Within r²SCAN, FeSi4Y2 in Amm2, #38 is found to have an average spin moment ms per Fe site including the moments it induces of 1.53 μ_B.

Ba2CaO6Re in P-1, #2 was studied in r²SCAN, where its average spin moment ms per Re site including the moments it induces equals 1 μ_B.

Within r²SCAN, CuO4Se in P2_1/m, #11 is found to have an average spin moment ms per Cu site including the moments it induces of 1 μ_B.

Pr2Mn2O3Se2 in I4/mmm was studied in r²SCAN, where its average spin moment ms per Mn site including the moments it induces equals 5 μ_B.

Within r²SCAN+U+rVV10, Br6NaTiTl2 in P-1, #2 is found to have an average spin moment ms per Ti site including the moments it induces of 1 μ_B.

C8H9F8N4NiSb in P4/nmm, #129 was studied in r²SCAN+rVV10, where its average spin moment ms per Ni site including the moments it induces equals 2 μ_B.

Within r²SCAN, Cs3K(NO3)2 in P-3m1 is found to have an average spin moment ms per N site including the moments it induces of 1 μ_B.

NiO3Rb3 in Cmcm, #63 was studied in r²SCAN+U (remark: Some of its fitted couplings may be false, so none of these values can be relied on), where its average spin moment ms per Ni site including the moments it induces equals 3 μ_B.